First-principles data

formula & space group & system & method & CBM deformation potential E_def [eV] \\
\hline
Cu4CdZnSn2S8 & P-42m & - & strained cells' levels (r2SCAN, without spin-orbit coupling) & 4.9 \\
zircon-type yttrium orthovanadate & - & temperature: 900, bands: hse06, carriers: electrons, doping: 19 & strained cells' levels (r2SCAN, without spin-orbit coupling) & 1.0 \\
orthorhombic AgCu3O2 & #72 & temperature: 900, bands: hse06, carriers: electrons, doping: 19 & strained cells' levels (r2SCAN, without spin-orbit coupling) & 5.5 \\